First-principles data

Calculations on conduction-band electrons in B1 Cl2 O3 Rb1 Zn2 (#155) with r2SCAN+SOC yield a Seebeck coefficient at 900 K and a carrier concentration of 1e+18 cm⁻³ of -547 μV K⁻¹, a Seebeck coefficient at 900 K and a carrier concentration of 1e+19 cm⁻³ of -350 μV K⁻¹ and a Seebeck coefficient at 900 K and a carrier concentration of 1e+20 cm⁻³ of -166 μV K⁻¹.